Calculated properties

- R$\bar{3}$m RbSmS$_{2}$(10$\bar{1}$4)/P3$_{1}$21 Te(10$\bar{1}$0) interface: r2SCAN+rVV10 work of separation 0.36 J/m², shortest distance across 3.09 Å, interface dipole -0.65 eV
- Cmce Ba$_{5}$Sb$_{4}$(100)/P4$_{2}$/mnm SnO$_{2}$(110) interface: r2SCAN+rVV10 work of separation 1.90 J/m², shortest distance across 2.39 Å, interface dipole -1.70 eV